Computed values

Crystal, Symmetry, Functional, Remark, Result, lab value
cubic BaLaScTaO₆, "F4̄3m, #216", r2SCAN, -, density 7.28 g/cm³; energy above competing phases 127 meV/atom; cohesive energy 6.91 eV/atom; states at Fermi level 0.34 per eV per atom, -
non-crystalline Mo₄₂Cu₃₆Al₂₂, -, r2SCAN, a learned potential made the glass; the alloy has partly unmixed, density 8.05 g/cm³, -
monoclinic Cu(IO₃)₂, "P2₁, #4", r2SCAN+U+rVV10, -, density 5.43 g/cm³; energy above competing phases -57 meV/atom, "density 5.275 g/cm³ (α, monoclinic)"
hollandite-type MnO₂, -, r2SCAN+U, -, density 4.27 g/cm³; energy above competing phases 8 meV/atom, "density 4230 kg/m³ (cryptomelane, α)"
cubic Li₂PtIn, "F4̄3m, #216", r2SCAN+rVV10, -, density 8.58 g/cm³; energy above competing phases -47 meV/atom; cohesive energy 3.59 eV/atom; states at Fermi level 0.34 per eV per atom, -
triclinic (BF₃)(SeOF₂)(CF₄)₂, "P1, #1", r2SCAN+D4, -, density 2.41 g/cm³; energy above competing phases 41 meV/atom, -
amorphous Ta54Nb27Ge19 oxide, -, r2SCAN+rVV10, a learned potential made the glass, density 6.101 g/cm³; Young's modulus 78.151 GPa; mean coordination of the cations 5.315; mean bond length 1.924 Å; formation energy -2.749 eV/atom, -
tetragonal RbBa₂Bi₂O₇, "I4/mmm, #139", r2SCAN, -, density 7.20 g/cm³; energy above competing phases 15 meV/atom; cohesive energy 4.32 eV/atom; states at Fermi level 0.10 per eV per atom, -
monoclinic Pd₃Cu₁₉Ag₂Au₁₂, "C2/m, #12", r2SCAN, -, density 13.39 g/cm³; energy above competing phases 19 meV/atom; cohesive energy 3.76 eV/atom; states at Fermi level 0.26 per eV per atom, -
monoclinic Sn₂TeSe, "P2₁/c, #14", r2SCAN+rVV10, -, density 6.14 g/cm³; energy above competing phases 22 meV/atom; cohesive energy 3.39 eV/atom, -
non-crystalline Zr₇₄Si₉B₁₇, -, r2SCAN, a learned potential made the glass, density 6.12 g/cm³, -
orthorhombic LuHf₂N, "Cmmm, #65", r2SCAN, -, density 12.21 g/cm³; energy above competing phases 95 meV/atom; cohesive energy 6.41 eV/atom; states at Fermi level 0.75 per eV per atom, -
orthorhombic ZrCuAl, "Imma, #74", r2SCAN, -, density 6.20 g/cm³; energy above competing phases 17 meV/atom; cohesive energy 4.85 eV/atom; states at Fermi level 0.51 per eV per atom, -
orthorhombic ZrTi₂O₅, "Cmc2₁, #36", r2SCAN+U, -, density 4.31 g/cm³, -
monoclinic BOF, "Cm, #8", r2SCAN+rVV10, elastically unstable, density 2.31 g/cm³, -
(Ta₂O₅)₀.₃₂₅(ZrO₂)₀.₃₈₄(HfO₂)₀.₂₉₁ glass, -, r2SCAN+rVV10, a learned potential made the glass, density 7.548 g/cm³; Young's modulus 113.260 GPa; mean coordination of the cations 6.155; mean bond length 2.053 Å; formation energy -3.341 eV/atom, -
hexagonal SrFe₁₂O₁₉, "P6₃/mmc, #194", r2SCAN+U, -, density 5.07 g/cm³; energy above competing phases 1 meV/atom, "density 5.11 g/cm³ (M-type hexagonal ferrite, single crystal, flame-fusion crystal, SrO:Fe2O3 1:5.8, 4% Fe2+)"
Sr2Bi2Se7, Imma, r2SCAN, -, density 5.616 g/cm³; mean distance to the nearest neighbour 2.889 Å; lattice constant a 11.03 Å; lattice constant b 11.25 Å; lattice constant c 10.92 Å; mean distance from the Se site to its first shell of neighbours 2.816 Å, -
Pd5Se, C2/m, r2SCAN, -, density 11.00 g/cm³; energy above competing phases 48 meV/atom; cohesive energy 3.93 eV/atom; states at Fermi level 0.80 per eV per atom, -
monoclinic Mg₂GaPN₄, "Pc, #7", r2SCAN, -, density 3.87 g/cm³; energy above competing phases -4 meV/atom; cohesive energy 4.61 eV/atom, -
triclinic Ru₂VO₇, "P1̄, #2", r2SCAN+rVV10, -, density 5.85 g/cm³; energy above competing phases 37 meV/atom; cohesive energy 5.41 eV/atom; states at Fermi level 0.17 per eV per atom, -
AlPO4, I-4, r2SCAN, -, density 2.19 g/cm³; energy above competing phases 7 meV/atom; cohesive energy 5.91 eV/atom, AlPO4 (phase not stated): density 2.56 g/cm³ (specific gravity)
orthorhombic Er₅As₄Se, "Immm, #71", r2SCAN+rVV10, -, density 8.67 g/cm³; energy above competing phases 3 meV/atom; states at Fermi level 0.17 per eV per atom, -
tetragonal Ta₂Au₂Ge, "P4/mbm, #127", r2SCAN, -, density 15.25 g/cm³; energy above competing phases 593 meV/atom; cohesive energy 4.98 eV/atom; states at Fermi level 0.62 per eV per atom, -